DFT results

Cu₂Ba₂O₅ (Pna2₁, #33) | r2SCAN+U | cell volume per atom 16.9 Å³ per atom